Task: estimate the AM05 result for STi in P6̄m2, no. 187.
Answer: volume of the unit cell (Z = 1) 28.78 Å³